CH₈N₃O₄PS (C2/c) by HSE06 -> calculated band gap Eg 4.9 eV